MoTe₁.₂₆₇S₀.₇₃₃ (P6₃/mmc), random solid solution by HSE06 hybrid DFT => calculated bandgap 1.3 eV
TlSrF₅ (C2/c) by G0W0 with spin-orbit coupling => calculated bandgap 6.1 eV